Simulation summary

1. BeMg3S4 in I-42m, No. 121: r2SCAN meta-GGA volume 20.4 Å3/atom
2. Na4Se4Sn(001) slab in P-421c, No. 114, thickness t = 14.5 Å: HSE06 hybrid DFT surface ionization potential 6.28 eV